{"formula": "RhPt₄Zn₅", "sg": "P4/mmm", "xc": "r2SCAN", "DOS at the Fermi level [per eV per atom]": 0.28}
{"formula": "CoPd₄Au", "sg": "Pmmm", "xc": "r2SCAN with spin–orbit coupling", "Co orbital moment for magnetization along the b axis [μ_B]": 0.098, "Au orbital moment for magnetization along the b axis [μ_B]": 0.017, "orbital moment μ_L of Co for spins parallel to the c axis [μ_B]": 0.082}